{"compound": "HfNiAuAl", "space_group": "P-3m1", "method": "r²SCAN", "main component Vzz of the EFG tensor at Hf [×10²¹ V/m²]": -12.0, "EFG asymmetry parameter η at the Hf site": 0.00, "abs(CQ) for Hf [MHz]": 978, "highest zero-field quadrupole resonance frequency of the Hf nuclei [MHz]": 209, "main component Vzz of the EFG tensor at Ni [×10²¹ V/m²]": 1.67, "EFG asymmetry parameter η at the Ni site": 0.00}
{"compound": "CaCo2GeAs", "space_group": "I4mm", "method": "r²SCAN", "main component Vzz of the EFG tensor at As [×10²¹ V/m²]": 10.1, "EFG asymmetry parameter η at the As site": 0.04, "abs(CQ) for As [MHz]": 76.0, "highest zero-field quadrupole resonance frequency of the As nuclei [MHz]": 38.0}